DFT results

* Ag4Cu5Al3 in P3m1, no. 156: SOGGA theoretical band gap 0.00 eV
* Na (110)/polar orthorhombic hafnia-type ZrO2 (210) interface: r2SCAN+rVV10 spacing 1.56 Å
* AgPdCrO4 in Imma, at 600 K: r2SCAN+U lattice thermal conductivity 3.4 W/(m K), isotopically pure lattice thermal conductivity 3.4 W/(m K), lattice thermal conductivity in 100 nm grains 2.8 W/(m K), lattice thermal diffusivity 1.0 mm²/s, isochoric heat capacity 3.24 MJ/(m³ K), heat capacity weighted anharmonic linewidth percent of frequency 2.6
* schafarzikite-type MgSb2O4, promethium-for-antimony substitution, Δμ at the growth limit of lowest defect ΔHf: r2SCAN with HSE06 band edges (remark: further charges may be stable) formation energy with Fermi level in mid gap 1.68 eV